At the DFT-r2SCAN level, NiInHfSe₃ [Cmcm] shows an E_f of -0.89 eV atom⁻¹.

According to DFT-r2SCAN, NiRh₂Ir [I4/mmm] has an E_f of -0.01 eV atom⁻¹.

According to rSCAN, Sr₂PdH₄ [I4/mmm] (remark: doubtful: it includes the strain energy of another functional's geometry) has an E_f of -0.63 eV atom⁻¹.

At the r2SCAN+U level, Rb₂KUCl₈ [P2/m] shows an E_f of -2.00 eV atom⁻¹.

According to DFT-r2SCAN, Ta2FeB2 [Cmmm] has an E_f of -0.67 eV atom⁻¹.

At the optB88-vdW level, A15 Nb₃Ge [Pm-3n] shows an E_f of -0.25 eV atom⁻¹.

At the r2SCAN+U level, Mn3Ga2O8 [C2/m] shows an E_f of -2.02 eV atom⁻¹.

According to DFT-r2SCAN, Ca₃WO₆ [C2/m] has an E_f of -3.02 eV atom⁻¹. Experiment gives Ca3WO6 (P21/c) a formation enthalpy of -3.0372 eV/atom (298 K).